{"formula": "O8RbRe2Tl", "sg": "I-4", "xc": "r2SCANh", "cell volume [Å³]": 443.5, "number of formula units Z": 2, "volume per atom [Å³]": 18.48}